Compound; Symmetry; Theory; Remark; Result
WMo2Se3Te3; Cm; rev-vdW-DF2; -; "conventional cell volume 416.1 Å³; number of atoms in the cell 18"
BaSrTi2O6; Fm-3m; rigid-ion Morse (force field); -; conventional cell volume (40 atoms) 498.5 Å³
BaAl2TiO6; P4/mmm; MACE-MPA-0 (machine-learned potential); -; "conventional cell volume (Z = 1) 106.5 Å³; volume per atom 10.65 Å³"
ScSb3Se4TeS; Pm; r2SCAN+D3(BJ)-ATM; -; "conventional cell volume 272.4 Å³; number of atoms in the cell 10"
Pb2OS; R-3m; WC; -; "conventional cell volume (hexagonal axes) 255.9 Å³; number of formula units Z 3"
TiAgZn2; Fm-3m; r2SCAN+SOC; -; "conventional cell volume 242.4 Å³; number of formula units Z 4"
W3Co2Rh; P-1; DFT-PBEsol; -; "conventional cell volume 159.9 Å³; number of formula units Z 2"
InFeNAs; P3m1; DFT-PBEsol; -; conventional cell volume (4 atoms) 62.03 Å³
RbAcTe2; P63/mmc; r2SCAN+D4; -; conventional cell volume (Z = 2) 348.2 Å³
MnTiO3-II; -; PBEsol+U; not the ground state; "conventional cell volume (hexagonal axes) 323.6 Å³; number of atoms in the cell 30; volume per atom 10.79 Å³"
AuIn2Pd2Sb; R-3m; DFT (LDA); -; "conventional cell volume (hexagonal axes) 350.7 Å³; number of formula units Z 3"
ReGa3; P42/mnm; PET-OMat-S (machine-learned potential); -; "conventional cell volume 303.7 Å³; number of atoms in the cell 16; volume per atom 18.98 Å³"
PdOsS3; P63/mmc; r2SCAN+rVV10; -; conventional cell volume (10 atoms) 178.1 Å³
TbOsGa3; Pm-3m; DFT-r2SCAN; -; conventional cell volume (15 atoms) 261.6 Å³
FeMoPBi; P3m1; DFT (LDA); doubtful; "conventional cell volume 63.57 Å³; number of atoms in the cell 4"
Sr5Se4Te; I4/m; r2SCAN+D3(BJ); -; "conventional cell volume (20 atoms) 633.2 Å³; volume per atom 31.66 Å³"
Ti4Ge2N7; R-3m; r2SCAN+rVV10; -; conventional cell volume (hexagonal axes, 39 atoms) 404.8 Å³
beta-NiMn; -; MEAM (force field); -; "conventional cell volume 23.36 Å³; number of atoms in the cell 2"
TlLuF4; P3121; DFT-HSE06; -; "conventional cell volume 609.8 Å³; number of formula units Z 6; volume per atom 16.94 Å³"
BaMg4Pb2Si; P4/mmm; DFT-r2SCAN; -; "conventional cell volume (Z = 1) 217.1 Å³; volume per atom 27.14 Å³"
FeCoPtNi; Pmmm; EAM (force field); -; "conventional cell volume 46.91 Å³; number of atoms in the cell 4; volume per atom 11.73 Å³"
TiZrN2; P-6m2; DFT (LDA); -; "conventional cell volume 41.48 Å³; number of formula units Z 1"
ScZr3; I4/mmm; DFT-PBE; -; "conventional cell volume (Z = 2) 186.1 Å³; volume per atom 23.26 Å³"
YBiO2Se; Cmcm; r2SCAN+rVV10; -; "conventional cell volume 354.7 Å³; number of formula units Z 4"